First-principles data

crystal & symmetry & system & functional & result \\
\hline
YZrSb & P4/nmm & - & PBEsol & density of states within about 0.4 eV of the Fermi level 0.837 states/eV per atom; highest zone-centre vibration of the computed cell 238.1 cm⁻¹ \\
Sc4C3 & I-43d & - & MS2 & theoretical smallest direct gap 0.571 eV \\
WZnMg$_{2}$O$_{6}$ & R3 & Au dopant on a Mg site (Au$_{Mg}$) (site 2 of 2), 1/8 substitution & N12 & net spin moment of the cell 0.999 μB; largest spin moment on one atom 0.467 μB \\
NaFe3V3O12 & P1 & - & r2SCAN+U & theoretical least direct gap 0.69 eV \\